According to hybrid DFT (HSE06), SrAgAlGa₅ (space group P4mm) has a cell volume (Z = 1) of 166.6 Å³ and a volume per atom of 20.82 Å³.
At the DFT (r2SCAN) level, IrZn₈Ga₂ (space group C2/m) shows a volume of the conventional unit cell of 335.7 Å³ and a number of formula units Z of 2.